| compound | symmetry | method | volume of the unit cell (24 atoms) [Å³] |
|---|---|---|---|
| SrMg3Ga2 | Immm | DFT (r2SCAN) | 578.2 |